Within HSE06, zabuyelite (dilithium carbonate) (C2/c) is found to have a cell volume V of 235.0 Å³, a number of atoms in the cell of 24 and a volume per atom of 9.790 Å³.

Within r2SCAN+rVV10, Cs2PoI4 (I4/mmm) is found to have a cell volume V of 714.8 Å³ and a number of formula units Z of 2.

Within r²SCAN, FePd4Ni7 (P2/m) is found to have a cell volume V (12 atoms) of 147.4 Å³.

Within PBEsol, CaGeP2O8 (C2/m) is found to have a cell volume V of 277.4 Å³, a number of formula units Z of 2 and a volume per atom of 11.56 Å³.

Within r²SCAN, Ti2RhPtAl2 (P-6m2) is found to have a cell volume V of 89.94 Å³ and a number of atoms in the cell of 6.

Within MACE-MPA-0 (machine-learned potential), InPO4 (P3121) is found to have a cell volume V of 278.2 Å³ and a number of atoms in the cell of 18.

Within PET-OMat-S+D3(BJ) (machine-learned potential), GaInS2 (Cm) (remark: doubtful: it relaxed to a cell whose proportions differ from the given one's by over 8%) is found to have a cell volume V of 175.2 Å³, a number of formula units Z of 2 and a volume per atom of 21.89 Å³.

CdSe (P63mc) was studied in r2SCAN+D4, where its cell volume V equals 570.6 Å³ and its number of formula units Z equals 10.

L10 RhV was studied in AM05, where its cell volume V equals 26.27 Å³, its number of formula units Z equals 1 and its volume per atom equals 13.13 Å³.

Within SG4, InTi2N (C2/m) is found to have a cell volume V of 112.5 Å³ and a number of formula units Z of 2.

SbFeO3 (P4mm) was studied in rev-vdW-DF2, where its cell volume V equals 63.83 Å³ and its number of formula units Z equals 1.

Within r²SCAN, Tl2Y3C2 (R-3m) is found to have a cell volume V (hexagonal axes, Z = 3) of 464.1 Å³ and a volume per atom of 22.10 Å³.

ZrYP (Fmmm) was studied in MACE-MPA-0 (machine-learned potential), where its cell volume V (Z = 8) equals 493.7 Å³.

Within r²SCAN, Mn4NaB4 (P42/n) is found to have a cell volume V of 199.4 Å³, a number of formula units Z of 2 and a volume per atom of 11.08 Å³.

Ag3NbSe4 (Imm2) was studied in PET-OMAD-S (machine-learned potential), where its cell volume V equals 819.5 Å³ and its number of atoms in the cell equals 32.

Ga4Ti2Lu (I4/mmm) was studied in HSE12+SOC, where its cell volume V (Z = 2) equals 241.2 Å³.